tetragonal titanium trialuminide (TiAl<sub>3</sub>) (space group I4/mmm), at 600 K by r2SCAN meta-GGA -> median free path (heat carriers) 13 nm, median speed (heat carriers) 3.6 km/s, median lifetime (heat carriers) 4.0 ps
monoclinic ordered CaSe<sub>0.2</sub>S<sub>0.8</sub> (space group C2/m), at 600 K by r2SCAN meta-GGA -> median free path (heat carriers) 17 nm, median speed (heat carriers) 3.0 km/s, median lifetime (heat carriers) 5.5 ps
double perovskite Ca<sub>2</sub>CrSbO<sub>6</sub>, at 600 K by r2SCAN+U -> median free path (heat carriers) 21 nm, median speed (heat carriers) 3.9 km/s, median lifetime (heat carriers) 4.5 ps
rhombohedral La<sub>2</sub>FeAlO<sub>6</sub> (space group R-3), at 600 K by r2SCAN+U -> median free path (heat carriers) 1.0 nm, median speed (heat carriers) 2.5 km/s, median lifetime (heat carriers) 0.56 ps
rhombohedral molybdenum dioxide (MoO<sub>2</sub>) (space group R3m), at 300 K by r2SCAN+U+rVV10 -> median free path (heat carriers) 140 nm, median speed (heat carriers) 4.9 km/s, median lifetime (heat carriers) 23 ps
monoclinic Ba<sub>2</sub>SnOF<sub>6</sub> (space group Cc), at 300 K by r2SCAN meta-GGA -> median free path (heat carriers) 12 nm, median speed (heat carriers) 2.2 km/s, median lifetime (heat carriers) 4.8 ps
CuSi2P3 (space group Imm2), at 600 K by r2SCAN meta-GGA -> median free path (heat carriers) 130 nm, median speed (heat carriers) 3.8 km/s, median lifetime (heat carriers) 30 ps
orthorhombic SrTm<sub>2</sub>O<sub>4</sub> (space group Pnma), at 300 K by r2SCAN meta-GGA -> median free path (heat carriers) 33 nm, median speed (heat carriers) 2.6 km/s, median lifetime (heat carriers) 11 ps